DFT results

Formula & Symmetry & Functional & Result \\
\hline
monoclinic Al$_3$CrMoSi & C2 & r²SCAN & volume of the unit cell 172.8 Å³; number of formula units Z 2 \\
hexagonal Al$_5$Ru$_3$ & P$\bar{6}$m2 & HSE & volume of the unit cell 115.4 Å³; number of formula units Z 1; volume per atom 14.42 Å³ \\
CaZnSe2 & Cmmm & WC & volume of the unit cell (16 atoms) 479.3 Å³; volume per atom 29.96 Å³ \\
trigonal CoTi$_3$B$_2$ & P3m1 & r²SCAN & volume of the unit cell 72.60 Å³; number of formula units Z 1; volume per atom 12.10 Å³ \\
cubic InRh$_4$Sc$_3$ & Im$\bar{3}$m & r²SCAN & volume of the unit cell 261.8 Å³; number of atoms in the cell 16; volume per atom 16.36 Å³ \\
trigonal Sn$_4$CuAuNi$_2$ & P$\bar{3}$m1 & GGA-PBEsol & volume of the unit cell (8 atoms) 146.5 Å³; volume per atom 18.31 Å³ \\
tetragonal CdRb$_2$F$_2$Cl$_2$ & P4/mmm & PET-MAD-S 1.6+D3(BJ) (machine-learned potential) & volume of the unit cell (Z = 1) 187.2 Å³ \\
orthorhombic NiCo$_4$ & Immm & r²SCAN & volume of the unit cell 107.2 Å³; number of formula units Z 2; volume per atom 10.72 Å³ \\
alpha-TeO2 & P41212 & PET-MAD-S 1.6 (machine-learned potential) & volume of the unit cell 179.9 Å³; number of atoms in the cell 12; volume per atom 14.99 Å³ \\
rhombohedral CdSrF$_4$ & R$\bar{3}$m & GGA-PBEsol & volume of the unit cell (hexagonal axes) 260.1 Å³; number of atoms in the cell 18 \\
CaNiCN & P4/nmm & r2SCAN+rVV10 & volume of the unit cell (8 atoms) 87.12 Å³ \\
tetragonal AlCdPd$_6$ & P4/mmm & r²SCAN & volume of the unit cell (8 atoms) 121.9 Å³ \\
CdSiP2 & I-42d & vdW-DF2 & volume of the unit cell 369.6 Å³; number of atoms in the cell 16; volume per atom 23.10 Å³ \\
In4NPAs2 & P-42m & PET-MAD-S 1.6 (machine-learned potential) & volume of the unit cell 191.8 Å³; number of atoms in the cell 8 \\
rhombohedral GaIr & R$\bar{3}$m & optB88-vdW & volume of the unit cell (hexagonal axes, Z = 3) 88.75 Å³; volume per atom 14.79 Å³ \\
rhombohedral Ga$_2$PAs & R3m & GGA-PBEsol & volume of the unit cell (hexagonal axes, 24 atoms) 512.4 Å³ \\
vacancy-ordered double perovskite cesium hafnium chloride & - & MACE-MPA-0 (machine-learned potential) & volume of the unit cell 1256 Å³; number of formula units Z 4 \\
CsCl-type LuPd & Pm-3m & SCAN & volume of the unit cell (2 atoms) 38.98 Å³ \\
tetragonal Ga$_2$TiMg & P4/mmm & TM & volume of the unit cell 63.74 Å³; number of atoms in the cell 4 \\
SrIn2GeO6 & Ibca & r²SCAN & volume of the unit cell 2144 Å³; number of formula units Z 16; volume per atom 13.40 Å³ \\
BaAl2GaSi & I4mm & LDA+U & volume of the unit cell 207.6 Å³; number of atoms in the cell 10 \\
zinc blende gallium nitride & - & CHGNet 0.3.0 (machine-learned potential) & volume of the unit cell 93.32 Å³; number of formula units Z 4 \\
tetragonal CuPdPtHf & I$\bar{4}$m2 & PET-MAD-S 1.6 (machine-learned potential) & volume of the unit cell (Z = 2) 122.0 Å³; volume per atom 15.25 Å³ \\
L12 Pt3Sn & Pm-3m & r²SCAN & volume of the unit cell (4 atoms) 65.24 Å³ \\